crystal, space group, functional, result
AlBNP, "P-6m2, #187", DFT (LDA), unit cell volume (Z = 1) 56.20 Å³
Fe3PdN, Pm-3m, MACE-MPA-0 (machine-learned potential), unit cell volume (5 atoms) 56.43 Å³; volume per atom 11.29 Å³
LaOF, "P4/nmm, #129", DFT-PBEsol, unit cell volume 83.00 Å³; number of atoms in the cell 6; volume per atom 13.83 Å³
CO2, P42/mnm, DFT (LDA), unit cell volume (Z = 2) 70.39 Å³
InAlNSb, P3m1, MACE-MPA-0 (machine-learned potential), unit cell volume 89.02 Å³; number of atoms in the cell 4
Co2SbAsS2, "P21, #4", DFT-HSE06, unit cell volume (12 atoms) 184.2 Å³; volume per atom 15.35 Å³
SrTaSbO6, "F-43m, #216", DFT-PBEsol, unit cell volume (Z = 4) 488.6 Å³
AgCuGa4, "P4/mmm, #123", DFT-PBEsol, unit cell volume 103.4 Å³; number of formula units Z 1
Er4CdS2, "Cmcm, #63", DFT-r2SCAN, unit cell volume 667.8 Å³; number of atoms in the cell 28; volume per atom 23.85 Å³
Mg4S2SeTe, "P4mm, #99", DFT-r2SCAN, unit cell volume 166.4 Å³; number of atoms in the cell 8; volume per atom 20.81 Å³
Ga5BAs6, Pm, DFT-r2SCAN, unit cell volume (12 atoms) 253.7 Å³
2H-LiNbS2, "P63/mmc, #194", PET-MAD-S 1.6 (machine-learned potential), unit cell volume (8 atoms) 126.9 Å³; volume per atom 15.87 Å³